First-principles data

BaCoF4 (Cmc21) | PBEsol | formation energy: -2.8 eV per atom